Q: What does DD-RSH-CAM give for MgAl2SiN4 (Pmn21)?
A: The calculated Eg (DD-RSH-CAM) is 6.60 eV.